Computed values

crystalline Sc gate on a-ZrO₂, interfacial oxygen 2 nm⁻² by r²SCAN (remark: a learned potential made the glass) → work function of the separated electrode 3.332 eV, rigid work of separation 5.073 J/m²
tetragonal FeCu₂ (space group No. 139) by r²SCAN → unscreened Drude plasma energy 7.31 eV, lowest plasmon energy ħω_pl 11.32 eV, plasmonic quality factor −ε_1/ε_2 at 633 nm 0.45, α_s (opaque sample) 30 %, T_lum (film thickness 10 nm) 34 %, spectral width of the hyperbolic regime 0.00 eV
trigonal Zr₄Si₂CN (space group No. 164) by GGA-PBEsol → volume 15.4 Å^3/atom
rhombohedral Sb₂TeS₂ (space group No. 160) by r²SCAN+rVV10 shifted to the HSE06 gap → index of refraction at 589 nm for light polarized perpendicular to the c-axis 6.17, refractive index along the c axis at 589 nm 5.09